Computed values

According to DFT-HSE06, Cu<sub>2</sub>Au<sub>7</sub> in #12 has a unit cell volume (18 atoms) of 295.9 Å³.
According to DFT-r2SCAN, CoSrN in #63 has a unit cell volume of 224.6 Å³ and a number of atoms in the cell of 12.
According to MACE-MPA-0 (machine-learned potential), MoPt<sub>2</sub>TeSe<sub>5</sub> in #8 (remark: doubtful: it relaxed to a cell whose proportions differ from the given one's by over 8%) has a unit cell volume (18 atoms) of 443.6 Å³ and a volume per atom of 24.65 Å³.
According to PET-OMAD-S (machine-learned potential), In3GaN2As2 in Amm2 has a unit cell volume of 319.6 Å³ and a number of formula units Z of 2.